Computed values

crystal & symmetry & case & theory & remark & result \\
\hline
orthorhombic Cu$_{2}$GeSe$_{3}$ & - & -1% (010) biaxial strain & HSE & - & E$_{strained}$ − E$_{unstrained}$ 1.648 meV/atom; average in-plane stress (tensile positive) -1.228 GPa \\
HfTi3CN2 & P1 & -2.4% uniaxial strain along [100] & GFN1-xTB (tight binding) & - & E$_{strained}$ − E$_{unstrained}$ 4.635 meV/atom; uniaxial stress σ (positive in tension) -6.173 GPa \\
ilmenite-type MgGeO3 & R-3 & -1% uniaxial strain along [0001] & rigid-ion Morse (force field) & - & E$_{strained}$ − E$_{unstrained}$ 0.855 meV/atom; uniaxial stress σ (positive in tension) -2.780 GPa \\
ZnO2 & Pa-3 & -0.5% biaxial strain in the (110) plane & r2SCAN+D4 & - & E$_{strained}$ − E$_{unstrained}$ 0.417 meV/atom; average in-plane stress (tensile positive) -1.403 GPa \\
orthorhombic Sr$_{4}$NiPtCu$_{2}$P$_{4}$ & Imm2 & +2% (001) biaxial strain & MACE-MPA-0 (machine-learned potential) & - & E$_{strained}$ − E$_{unstrained}$ 6.763 meV/atom; average in-plane stress (tensile positive) 2.493 GPa \\
rhombohedral Sb$_{4}$Se$_{3}$ & R-3m & [1-100] axis strained uniaxially by -2% & MACE-MPA-0+D3(BJ) (machine-learned potential) & - & E$_{strained}$ − E$_{unstrained}$ 1.168 meV/atom; uniaxial stress σ (positive in tension) -0.667 GPa \\
pyrite-type SiN$_{2}$ & - & [111] axis strained uniaxially by +2% & SevenNet-l3i5 (machine-learned potential) & - & E$_{strained}$ − E$_{unstrained}$ 5.880 meV/atom; uniaxial stress σ (positive in tension) 12.51 GPa \\
monoclinic ordered Si$_{0.5}$Ge$_{0.125}$Sn$_{0.375}$ & P2 & [001] axis strained uniaxially by -1.2% & PET-MAD-S 1.6 (machine-learned potential) & - & E$_{strained}$ − E$_{unstrained}$ 0.759 meV/atom; uniaxial stress σ (positive in tension) -0.784 GPa \\
1T-PtS$_{2}$ & - & sheared by +2.25% between the [1-100] and [0001] axes & PET-OMat-S+D3(BJ) (machine-learned potential) & doubtful: it relaxed to a cell whose proportions differ from the given one's by over 8% & E$_{strained}$ − E$_{unstrained}$ 1.045 meV/atom; shear stress 0.934 GPa \\
LiHTe & Pmc21 & +1.5% biaxial strain in the (100) plane & MACE-MPA-0 (machine-learned potential) & - & E$_{strained}$ − E$_{unstrained}$ 0.615 meV/atom; average in-plane stress (tensile positive) 0.264 GPa \\
hexagonal SrAg$_{5}$ & P6/mmm & +3% (11-20) biaxial strain & GGA-PBEsol & doubtful & E$_{strained}$ − E$_{unstrained}$ 13.10 meV/atom \\
Mg6SSeTe4 & P3m1 & +1.12% shear strain between [0001] and [11-20] & SevenNet-l3i5+D3(BJ) (machine-learned potential) & - & E$_{strained}$ − E$_{unstrained}$ 0.131 meV/atom; shear stress 0.128 GPa \\
TiTeSe2S2 & P-1 & +3.6% biaxial strain in the (100) plane & rVV10 & - & E$_{strained}$ − E$_{unstrained}$ 13.87 meV/atom; average in-plane stress (tensile positive) 2.317 GPa \\
cinnabar-type CdTe & - & [1-100] axis strained uniaxially by -0.5% & Stillinger-Weber (force field) & - & E$_{strained}$ − E$_{unstrained}$ 0.058 meV/atom; uniaxial stress σ (positive in tension) -0.113 GPa \\
tetragonal NaLiSrSiO$_{4}$ & I-4 & -1% (001) biaxial strain & r²SCAN & - & E$_{strained}$ − E$_{unstrained}$ 1.153 meV/atom; average in-plane stress (tensile positive) -1.550 GPa \\
A15 Nb$_{3}$Si & Pm-3n & [110] axis strained by +1%, remaining dimensions unchanged & PET-MAD-S 1.6 (machine-learned potential) & - & E$_{strained}$ − E$_{unstrained}$ 1.136 meV/atom; uniaxial stress σ (positive in tension) 2.154 GPa \\
orthorhombic Ag$_{2}$SnS$_{2}$Te & Cmc2$_{1}$ & [100] axis strained uniaxially by +1.5% & GGA-PBEsol & - & E$_{strained}$ − E$_{unstrained}$ 0.749 meV/atom; uniaxial stress σ (positive in tension) 0.629 GPa \\
InGa2AlO6 & R-3 & +1.5% biaxial strain in the (0001) plane, other dimensions held & r2SCAN+D3(BJ)-ATM & - & E$_{strained}$ − E$_{unstrained}$ 8.093 meV/atom; average in-plane stress (tensile positive) 8.024 GPa \\
InGa2P2As & I-4m2 & +1.2% biaxial strain in the (001) plane & GFN1-xTB (tight binding) & - & E$_{strained}$ − E$_{unstrained}$ 1.881 meV/atom; average in-plane stress (tensile positive) 1.052 GPa \\
tetragonal LaAgMo$_{2}$O$_{8}$ & I-4 & +1.5% (001) biaxial strain & GGA-PBEsol & - & E$_{strained}$ − E$_{unstrained}$ 2.486 meV/atom; average in-plane stress (tensile positive) 1.897 GPa \\
Pb5S4Te & R-3m & +2% biaxial strain in the (11-20) plane, other dimensions held & GGA-PBEsol & - & E$_{strained}$ − E$_{unstrained}$ 8.442 meV/atom; average in-plane stress (tensile positive) 2.381 GPa \\
Na2AuGaF6 & C2/m & +1% biaxial strain in the (100) plane, other dimensions held & r²SCAN & - & E$_{strained}$ − E$_{unstrained}$ 0.188 meV/atom; average in-plane stress (tensile positive) 0.767 GPa \\
monoclinic Ca$_{2}$Ti$_{2}$SnO$_{8}$ & C2/m & [001] axis strained uniaxially by -3% & r²SCAN & - & E$_{strained}$ − E$_{unstrained}$ 7.110 meV/atom; uniaxial stress σ (positive in tension) -5.756 GPa \\
orthorhombic Ag$_{2}$Cu$_{2}$Al & Imm2 & [100] axis strained uniaxially by -3% & r²SCAN & doubtful & E$_{strained}$ − E$_{unstrained}$ 2.063 meV/atom \\
rhombohedral ordered Hg$_{0.4}$Cd$_{0.6}$S$_{0.8}$Se$_{0.2}$ & R3m & +1% (0001) biaxial strain & DFT-LDA & - & E$_{strained}$ − E$_{unstrained}$ 1.503 meV/atom; average in-plane stress (tensile positive) 0.951 GPa \\
coesite (SiO2) & C2/c & -0.5% biaxial strain in the (010) plane & non-SCC DFTB (tight binding) & - & E$_{strained}$ − E$_{unstrained}$ 0.421 meV/atom; average in-plane stress (tensile positive) -1.192 GPa \\
tetragonal ordered Mg$_{0.5}$Zn$_{0.5}$O & P4/mmm & [110] axis strained uniaxially by -1% & rigid-ion Morse (force field) & - & E$_{strained}$ − E$_{unstrained}$ 0.745 meV/atom; uniaxial stress σ (positive in tension) -2.622 GPa \\
monoclinic ordered Cd$_{0.25}$Hg$_{0.25}$Zn$_{0.5}$S & Cm & [010] axis strained uniaxially by -0.75% & Stillinger-Weber (force field) & - & E$_{strained}$ − E$_{unstrained}$ 0.393 meV/atom; uniaxial stress σ (positive in tension) -0.734 GPa \\
NaZn4As3 & R-3m & +1.6% uniaxial strain along [11-20] & PET-OMat-S (machine-learned potential) & - & E$_{strained}$ − E$_{unstrained}$ 1.156 meV/atom; uniaxial stress σ (positive in tension) 1.063 GPa \\
Au4Si & I-42m & -4.5% uniaxial strain along [110], other dimensions held & PET-OMat-S (machine-learned potential) & - & E$_{strained}$ − E$_{unstrained}$ 14.99 meV/atom; uniaxial stress σ (positive in tension) -6.257 GPa \\
coloradoite (HgTe) & - & -1.2% (001) biaxial strain & r²SCAN & - & E$_{strained}$ − E$_{unstrained}$ 1.168 meV/atom; average in-plane stress (tensile positive) -0.450 GPa \\
zinc blende GaN & - & +1.2% (110) biaxial strain & PBEsol+D3(BJ) & - & E$_{strained}$ − E$_{unstrained}$ 4.131 meV/atom; average in-plane stress (tensile positive) 4.870 GPa \\